First-principles data

At the DFT (r2SCAN) level, Sc₄RhPt₅ in C2/m shows a states at the Fermi level of 0.38 per eV per atom.
According to DFT (r2SCAN), ScCrSi in Pnma has a states at the Fermi level of 0.33 per eV per atom.
According to DFT (r2SCAN), BaZrPt in P4/nmm has a states at the Fermi level of 0.92 per eV per atom.
At the DFT (r2SCAN) level, CaIrPdGe₂ in I-4m2 shows a states at the Fermi level of 0.55 per eV per atom.
At the DFT (r2SCAN) level, NbVMoFe in F-43m shows a states at the Fermi level of 0.58 per eV per atom.
At the DFT (r2SCAN) level, MgZr₅Sb₃ in P6₃/mcm shows a states at the Fermi level of 0.49 per eV per atom.
At the DFT (r2SCAN) level, SrIn₂Al₂ in I4/mmm shows a states at the Fermi level of 0.18 per eV per atom.
At the DFT (r2SCAN) level, Y₂Ni₂Pt₅Cu in P4/mbm shows a states at the Fermi level of 0.51 per eV per atom.